According to r2SCAN+rVV10, CsCl-type TiRu has a volume of the unit cell of 28.60 Å³ and a number of formula units Z of 1. According to rev-vdW-DF2, WMo3S6Te2 in Imm2 has a volume of the unit cell of 482.7 Å³, a number of formula units Z of 2 and a volume per atom of 20.11 Å³. According to PBEsol, mercuric sulfate in Pmn21 has a volume of the unit cell of 154.1 Å³ and a number of formula units Z of 2. According to vdW-DF2, AlBN2 in Pmn21 has a volume of the unit cell of 68.76 Å³ and a number of formula units Z of 2. At the MACE-MPA-0 (machine-learned potential) level, Mn3Pt4In in I4/mmm (remark: not the ground state) shows a volume of the unit cell (16 atoms) of 250.8 Å³. At the PBE+U level, Na3Cr4O8 in Pmmn shows a volume of the unit cell of 344.4 Å³ and a number of formula units Z of 2. At the MACE-MPA-0 (machine-learned potential) level, MgCoO2 in P4/mmm shows a volume of the unit cell (Z = 1) of 42.54 Å³. At the SevenNet-l3i5+D3(BJ) (machine-learned potential) level, Al2O3 in R-3 shows a volume of the unit cell (hexagonal axes, 30 atoms) of 270.1 Å³.